formula; symmetry; functional; result
rhombohedral Tl3SbS3; R3m, No. 160; PET-MAD-S 1.6 (machine-learned potential); "volume of the conventional unit cell (hexagonal axes) 610.1 Å³; number of atoms in the cell 21; volume per atom 29.05 Å³"
SrCa2Mg2In2; R-3m; r²SCAN; "volume of the conventional unit cell (hexagonal axes) 657.7 Å³; number of formula units Z 3; volume per atom 31.32 Å³"
LiCdPO4; I-4; optB88-vdW; "volume of the conventional unit cell 189.5 Å³; number of atoms in the cell 14"
Mn3O4; I41/amd; r²SCAN; volume of the conventional unit cell (Z = 4) 311.4 Å³